Computed values

## copper(II) hydrogen phosphate (CuHPO4) (space group R-3), (10-11) surface plane, Cu-terminated, with HO4 beneath
r2SCAN results
μ_loc (topmost Cu atoms): 0.64 μ_B